{"formula": "BInN3Sc", "sg": "#12", "xc": "PET-OMat-S (machine-learned potential)", "cell volume [Å³]": 300.8, "number of formula units Z": 4}